DFT results

According to DFT-HSE06, a neutral Ga vacancy (VGa) (site 1 of 6) in Ga6N4PAs in P3m1 (36-atom simulation cell) (remark: doubtful: the moment doesn't fit the electron count, so bands are partly filled on this k-mesh) has a theoretical ε(lowest unoccupied) − ε(highest occupied) of 0.000 eV, a net spin magnetic moment per cell of 2 μ_B and a maximum site-projected spin moment of 0.382 μ_B.
According to HSE06+D3(BJ), Bi substituting for Te (BiTe) (site 1 of 3) in α-arsenic telluride in C2/m (8.33% Bi doping) has a theoretical ε(lowest unoccupied) − ε(highest occupied) of 0.000 eV.